Calculated properties

crystal & space group & theory & vibrational entropy (50 K) [J/(mol K)] & vibrational entropy (100 K) [J/(mol K)] & vibrational entropy (200 K) [J/(mol K)] & vibrational entropy (298 K) [J/(mol K)] & vibrational entropy (600 K) [J/(mol K)] & vibrational entropy (1000 K) [J/(mol K)] \\
\hline
low-temperature tetragonal La$_{2}$NiO$_{4}$ & - & r²SCAN+U & 14.0 & 49.7 & 120.4 & 175.0 & 286.3 & 372.4 \\
As3 Sb1 Si2 Zn2 & C2 & r²SCAN & 28.0 & 83.2 & 179.2 & 248.0 & 380.0 & 480.8 \\
Ba$_{3}$Hf$_{2}$VO$_{9}$ (barium hafnium vanadium oxide) & C2/m & r²SCAN+U & 26 & 98 & 242 & 356 & 590 & 774 \\
intermetallic RuAl$_{2}$ & I4/mmm & r²SCAN & 2.1 & 12.6 & 40.8 & 64.5 & 112.5 & 150.0 \\